DFT results

Ti2Te3 (space group C2/m) | r²SCAN | density of states at the Fermi level with spin-orbit coupling: 0.48 per eV per atom
Sc2AgAu intermetallic (space group P4/mmm) | r²SCAN | density of states at the Fermi level with spin-orbit coupling: 0.68 per eV per atom
Cu3Au2Zn3 intermetallic (space group Pmmm) | r²SCAN | density of states at the Fermi level with spin-orbit coupling: 0.29 per eV per atom
Sc6FeSn2 intermetallic (space group P-62m) | r²SCAN | density of states at the Fermi level with spin-orbit coupling: 0.28 per eV per atom
Pd2In2Bi intermetallic (space group P4/mbm) | r²SCAN | density of states at the Fermi level with spin-orbit coupling: 0.40 per eV per atom
Ba3PI2 (space group C2/m) | r2SCAN+rVV10 | density of states at the Fermi level with spin-orbit coupling: 0.41 per eV per atom
Ba2MgAu3Ge4 (barium magnesium gold germanide) (space group P-4m2) | r²SCAN | density of states at the Fermi level with spin-orbit coupling: 0.37 per eV per atom
Ba3SrSb3 (barium strontium antimonide) (space group P213) | r2SCAN+rVV10 | density of states at the Fermi level with spin-orbit coupling: 0.75 per eV per atom
Sr2ZnPtO6 (space group P21/c) | r²SCAN | density of states at the Fermi level with spin-orbit coupling: 0.25 per eV per atom
Fe3Pt2 intermetallic (space group I4/mmm) | r²SCAN | density of states at the Fermi level with spin-orbit coupling: 0.53 per eV per atom | binding energy per atom relative to free atoms (SOC included): 5.07 eV atom⁻¹
Nb2VW2Mo4 intermetallic (space group C2/m) | r²SCAN | density of states at the Fermi level with spin-orbit coupling: 0.49 per eV per atom
ZrBi2 (space group Pnnm) | r2SCAN+rVV10 | density of states at the Fermi level with spin-orbit coupling: 0.25 per eV per atom